When Tl3SmBi2S6 [C2/m] is calculated with r2SCAN+rVV10, the unit cell volume is 643.2 Å³ and the number of formula units Z is 2. We ran PBEsol on monoclinic BaAu₂SiSe₂Te₂ [C2, No. 5] and found that its unit cell volume is 462.6 Å³ and its number of formula units Z is 2.